Computed values

According to r²SCAN+rVV10, tetragonal TaMoS in P4/nmm has a mass density of 10.36 g cm⁻³, a formation energy with respect to competing phases of 181 meV atom⁻¹, a crystal binding energy relative to isolated atoms of 6.38 eV/atom and a density of states at the Fermi level of 0.71 per eV per atom.
At the r²SCAN+rVV10 level, triclinic In₂TeSe₅ in P1 shows a mass density of 5.43 g cm⁻³ and a crystal binding energy relative to isolated atoms of 3.06 eV/atom.